Computed values

Calculations on Na₂MgRhO₄ (space group P2/m) with r²SCAN yield a hyperbolic bandwidth of 0.40 eV and an interband ε2 averaged over 800–2500 nm of 1.0.
With PBEsol, we obtain for HfNi₂Si₂ (space group I4/mmm) (at 5 GPa) an atomic volume of 13 Å3/atom.
With r2SCAN+U, we obtain for Fe₇O₄(PO₄)₄ (space group P1̄) a Curie temperature of 215 K, a magnetic transition temperature (MFA) of 537 K, a TCW of -318 K, a spin-wave bandwidth of 116 meV, a spin wave stiffness parameter Dsw of 311 meV Å² and an exchange stiffness constant of 1.4 pJ/m.
With r2SCAN+rVV10, we obtain for CsTlSnCl₆ (space group P312) an E_hull of 117 meV/atom, a cohesive energy per atom of 3.09 eV/atom, a ρ of 3.38 g cm⁻³ and a heat of formation with spin-orbit effects included of -1.456 eV/atom.